- AuPt₂Y (P4/mmm): r2SCAN electronic density of states N(EF) with SO coupling 0.20 per eV per atom
- HfSnSi2O7 (C2): r2SCAN strongest IR peak position 872 1/cm, IR intensity of the most intense mode 2666 km/mol, combined IR intensity of all vibrational modes 11579 km/mol, highest polar longitudinal optical phonon frequency 1078 1/cm
- Ga₄AsP₃ (P-43m), Pᵢ: r2SCAN with HSE06 band edges emission FWHM at 300 K for hole capture in charge state -1 0.29 eV
- YTeF (P6₃/mmc): PBEsol cell volume per atom 24 A^3/atom
- Zn₄NiY (P-6m2): r2SCAN resistivity × MFP, worst axis 13.7 ×10⁻¹⁶ Ω m²
- tetragonal ZnF₂(100)/orthorhombic Ba₅Sb₄(100) junction, coincidence cell 2: r2SCAN+rVV10 with HSE06 band edges barrier height for holes going from ZnF₂ to Ba₅Sb₄ -4.98 eV, barrier height for electrons going from Ba₅Sb₄ to ZnF₂ 0.457 eV
- In₂RhNi (Fm-3m): r2SCAN+rVV10 density 10.34 g/cm3, energy of cohesion 4.30 eV/atom, DOS at the Fermi level 0.59 per eV per atom
- Rh₃RuTi₄ (P4/mmm): r2SCAN C11 243 GPa, C12 219 GPa, C13 169 GPa, C33 300 GPa, C44 66.4 GPa, C66 69.2 GPa
- Ir₃Ti₄ (P-1): PBEsol+DMFT at 600 K with a fixed double counting share of the density of states projected onto magnetic ions at the poorer gap edge in dynamical mean-field theory (0 if there is no gap or a wide band sets it) 0.00 %
- YNiSi (I41md): r2SCAN density of states at the Fermi energy 0.62 per eV per atom
- Rh₂Dy₅O₁₂ (C2/m): r2SCAN first-neighbor distance r(Rh–O) 1.93 Å, first-neighbor distance r(Dy–O) 2.29 Å
- InRh₂Si (Pmmn): r2SCAN shear modulus G 58 GPa, Young modulus 155 GPa
- ZnGeAsP (Cc): r2SCAN (remark: signs depend on the cell's orientation) ionic Pockels tensor component r23^ion 0.57 pm/V, ionic Pockels tensor component r13^ion -0.59 pm/V, ionic Pockels tensor component r42^ion 0.56 pm/V, ionic Pockels tensor component r51^ion -0.58 pm/V, ionic Pockels tensor component r11^ion 0.10 pm/V, ionic Pockels tensor component r21^ion 0.13 pm/V
- MnLaAsO₆ (P312): HSE06 net magnetic moment μ 0.3 μB per atom
- AlLa₁₂Si₅ (Immm): r2SCAN optical reflectivity R at 450 nm 52 %, optical reflectivity R at 550 nm 56 %, optical reflectivity R at 633 nm 57 %, optical reflectivity R at 650 nm 57 %
- La6OsI10 (P-1): r2SCAN+rVV10 C44 10.1 GPa, C55 9.2 GPa, C66 8.5 GPa, C14 1.6 GPa, C15 1.7 GPa, C16 -1.2 GPa